Simulation summary

crystal, theory, remark, VBO (PtSe₂ relative to Mo₀.₂₅W₀.₇₅Se₂) [eV]
Mo0.25W0.75Se2 on PtSe2, r2SCAN+rVV10 with HSE06 band edges, this method failed a lab check: barrier for holes, -0.472